Computed values

## ordered TiRhSb0.5As0.5 (Pm), S-on-As substitution, site 1b at 0.12 0.5 0.87, in the growth that favours it most
r²SCAN with HSE06 band edges results
defect formation energy at the valence band maximum (q = +1): 0.76 eV
defect formation energy at the valence band maximum (q = 0): 2.24 eV